DFT results

Q: What does MACE-MPA-0 (machine-learned potential) give for Al3RhTi2 (Cmmm)?
A: The unit cell volume (Z = 2) is 182.8 Å³.

Task: estimate the r2SCAN+rVV10 result for Hg5S4Te (P3m1).
Answer: unit cell volume 546.0 Å³ and number of formula units Z 2

Task: estimate the HSE06 hybrid DFT result for IrMnTe (F-43m).
Answer: unit cell volume (Z = 4) 234.5 Å³

Q: What does HISS+SOC give for AlH3Na3Sb3Sc2 (R3)?
A: The unit cell volume (hexagonal axes) is 805.0 Å³, the number of atoms in the cell is 36 and the volume per atom is 22.36 Å³.

Task: estimate the DFT (PBEsol) result for Al4AuCu (Cmme).
Answer: unit cell volume 382.7 Å³ and number of atoms in the cell 24

Task: estimate the DFT (PBEsol) result for InLi2O4Rh (P-3m1).
Answer: unit cell volume 99.85 Å³ and number of formula units Z 1

Task: estimate the DFT (PBEsol) result for AlCuMo2O8 (P2).
Answer: unit cell volume 122.6 Å³, number of formula units Z 1 and volume per atom 10.22 Å³

Task: estimate the MACE-MPA-0 (machine-learned potential) result for C2SiW (R3m).
Answer: unit cell volume (hexagonal axes, Z = 3) 138.0 Å³